zinc-blende GaAs | DFT-r2SCAN | calculated Eg: 0.94 eV; vs experiment: band gap = 1.35 eV (cubic)
NaZnSb [Pnma, #62] | HSE06+D3 | calculated Eg: 0.83 eV